r²SCAN gives TmPt₄In [F4̄3m] an atomic volume of 18.0 Å3/atom. r2SCAN+rVV10 gives Rb₂HgSe [Fm3̄m] a Bader volume averaged over Rb sites of 26.8 Å³, a Bader volume averaged over Hg sites of 37.5 Å³ and a Bader volume averaged over Se sites of 44.6 Å³. HSE06 gives Mg4P6As12S [I-43m] a computed band gap E_g of 1.04 eV. r2SCAN+rVV10 predicts that DyI₃ [C2/m] has a CBM effective mass of 0.79 m0. r²SCAN predicts that PrRu₂Ge₂ [I4/mmm] has an unscreened Drude plasma frequency ħω_p of 4.42 eV, a lowest of the three principal unscreened plasma energies of 3.63 eV, an energy of the lowest plasmon mode of 15.17 eV, a solar absorptance at zero transmittance of 50 %, a luminous transmittance T_lum for a 10 nm thin film of 30 % and an energy width ΔE of the hyperbolic window of 0.00 eV. r²SCAN gives SrGa2Si2 [I4/mmm] a wavelength of the dip in R(λ) of 520 nm and a reflectivity at the bottom of the spectral dip of 54 %. r²SCAN predicts that Cs₂KSc₃Te₆ [C2/m] (remark: doubtful) has a CBM effective mass of 0.64 m0. r2SCAN+rVV10 predicts that Tl2ThBr6 [P21/c] has an effective mass of electrons at an angle of 4° to the crystallographic c axis of 4.7 m0, a conduction-band effective mass 4° off the bc-plane normal of 13 m0 and an effective mass of electrons along the crystallographic b axis of 14 m0. r2SCAN+rVV10 gives polar orthorhombic hafnia-type ZrO₂(110) covered by W(110) a film–substrate separation of 1.97 Å. r²SCAN gives PrB₄ [P4/mbm] an atomic volume of 11.0 Å3/atom. r²SCAN gives Ti₂ZnGe [P4/mmm] (remark: without LO-TO splitting) a maximum zone-center phonon frequency (no LO-TO splitting) of 331 cm⁻¹. r2SCAN with HSE06 band edges gives a S vacancy (V_S) in Mg₂Zn₃SeS₄ [I4̄m2] (site 4f at 0 0.5 0.05) (remark: further charges may be stable) a zero-phonon line (ZPL) for electron capture at q = +1 of 1.91 eV, a Franck–Condon shift for electron capture at charge +1 of 1.20 eV, an avg. phonon energy (e⁻ capture at q = +1) of 15 meV, a S (Huang–Rhys, lower bound) for e⁻ capture at q = +1 of 78.1, a configuration-coordinate crossing-point barrier for electron capture by the +1 charge state of 0.10 eV and a vertical emission energy for radiative electron capture by the +1 state of 0.71 eV. r²SCAN gives La₃Rh₃Zn [Cmcm] a bulk modulus of 86 GPa. r2SCAN+rVV10 predicts that SrSn₂Se₄ [I222] has a density-of-states mass of conduction electrons of 1.0 m0, an electron effective density of states (Nc) at room temperature of 2.7e+19 cm⁻³, a gap to the next-higher conduction band of 0.55 eV, a hole eff. mass of 0.91 m0, a m*_DOS,h of 2.9 m0 and a VB effective density of states at room temperature of 1.2e+20 cm⁻³. r2SCAN+rVV10 predicts that CaLa₂Te₃ [P3̄m1] has a DOS(E_F) of 0.47 per eV per atom. PBEsol+D3 gives AlSiCN [P3m1] (at 2 GPa) a computed direct band gap of 4.315 eV. PBEsol predicts that Y₂Fe₂Ga₂C [C2/m] has an E_f of -0.51 eV per atom. HSE06 gives As on Ga's site in zinc-blende GaAs [F-43m] (remark: shallow levels aren't counted) a highest stable charge state q_max of 2 e and a lowest stable net charge of 0 e. r²SCAN predicts that Pb₂BiVO₆ [Pnma] has an E_hull of 20 meV per atom, a cohesive energy of 4.75 eV per atom, a mass per unit volume of 7.37 g/cm3 and a spin-orbit-corrected formation energy per atom of -1.680 eV per atom. r²SCAN predicts that BaCaSn(001) [P4/nmm] has a VBM depth below vacuum of 2.22 eV. r²SCAN gives Co2Pd [Fd-3m] a wavelength of the dip in R(λ) of 740 nm and a reflectivity at the bottom of the spectral dip of 50 %. HSE06 gives Zn₂TiSnO₆ [R3] (remark: without LO-TO splitting) a maximum zone-center phonon frequency (no LO-TO splitting) of 688 cm⁻¹. r2SCAN+rVV10 predicts that amorphous Si₅₇C₂₈N₁₅ (density 2.334 g/cm³) (remark: a learned potential made the glass) has a Young's modulus of 156.432 GPa, a mean nearest-neighbour bond distance of 1.973 Å, a per-atom formation energy of 0.003 eV per atom and a calculated pressure of -7.615 GPa. r²SCAN predicts that Hf₂V₄Al₃C₃ [C2/c] has a ρλ product along the least favorable axis of 34.1 ×10⁻¹⁶ Ω m².